According to r²SCAN, a Ta2NbCo3Si3(101) slab (Imm2, no. 44) (no spin) (remark: may be polar) has an E_surf of 2.69 J/m2.